First-principles data

We ran PBE0 on Li₂BaCl₄ (I422) (remark: the crystal is unstable) and found that its span of the voltage stability range referenced to Li is 3.75 V.